Simulation summary

fergusonite LuNbO4 in C2/c
functional: SevenNet-l3i5+D3(BJ) (machine-learned potential)
E_f: -3.17 eV per atom

K2Cu3InF12 in No. 12
functional: r2SCAN meta-GGA
shortest Cu–F bond length: 1.87 Å
shortest In–F bond length: 2.01 Å
shortest K–F bond length: 2.57 Å